First-principles data

Ba₂LaO₆Sb (space group C2/m, #12) was studied in r²SCAN shifted to the HSE06 gap, where its refractive index at 589 nm nearly parallel to a* equals 1.97, its refractive index along the b axis at 589 nm equals 1.97 and its index of refraction at 589 nm for light polarized 9° from the c-axis equals 1.98.
YVF7 (space group P21/c) was studied in r²SCAN+U shifted to the HSE06 gap, where its refractive index along the b axis at 589 nm equals 1.56, its index of refraction at 589 nm for light polarized 5° from the c-axis equals 1.56 and its refractive index at 589 nm nearly parallel to a* equals 1.62.
Ag₂Br₆ILi (space group P1, #1) was studied in r²SCAN+rVV10 shifted to the HSE06 gap, where its index of refraction at 589 nm for light polarized 33° from the c-axis equals 2.90, its index of refraction at 589 nm for light polarized 60° from the c-axis equals 2.02 and its index of refraction at 589 nm along a principal axis tilted 30° from b equals 3.82.
Within r²SCAN shifted to the HSE06 gap + spin-orbit coupling, At₃H₂K₃ (space group P1̄, #2) is found to have an index of refraction at 589 nm for light polarized 17° from the c-axis of 1.84, an index of refraction at 589 nm along a principal axis tilted 43° from b of 1.85 and a n(589 nm) at 50° from the a axis of 1.88.